DFT results

At the HSE06 level, Mn2Ti3O8 (C2/m) shows a formation energy of -2.83 eV/atom.

According to revTPSS, tetragonal PbSn2SSeTe (No. 107) has a formation energy of -0.43 eV/atom.

At the AM05 level, Nb2Ag (I4/mcm) (remark: doubtful: it includes the strain energy of another functional's geometry) shows a formation energy of 0.44 eV/atom.

At the r2SCANh level, orthorhombic Hg2AgBS4 (No. 31) shows a formation energy of -0.30 eV/atom.

According to LDA, monoclinic ScLuN2 (No. 12) (remark: doubtful: it includes the strain energy of another functional's geometry) has a formation energy of -2.22 eV/atom.

At the r2SCAN+rVV10 level, a random alloy of Bi2S0.312Se2.688 (Pnma) shows a formation energy of -0.43 eV/atom.

At the r2SCAN level, PdCuAg2 (P4/mmm) shows a formation energy of -0.01 eV/atom.

At the r2SCAN level, Sc4NiRu2 (R-3m) shows a formation energy of -0.44 eV/atom.

At the r2SCAN level, trigonal Bi2BaO6 (No. 162) shows a formation energy of -1.50 eV/atom.

At the r2SCAN level, monoclinic IrHfSr2O6 (No. 12) shows a formation energy of -2.74 eV/atom.

At the r2SCAN level, hexagonal Al3FeY3Si2 (No. 189) shows a formation energy of -0.65 eV/atom.

According to r2SCAN, fluorite-type niobium dihydride has a formation energy of -0.27 eV/atom.